We ran DFT-r2SCAN on BaPdPtIn5 in Imm2 and found that its bare intraband plasma frequency ħω_p is 4.48 eV, its lowest principal unscreened plasma frequency is 3.88 eV, its lowest-energy plasmon is 11.22 eV, its localized surface plasmon resonance quality factor −ε_1/ε_2 at 633 nm is 0.59, its solar absorptance of an opaque sample is 35 % and its visible transmittance T_vis at a film thickness of 10 nm is 26 %.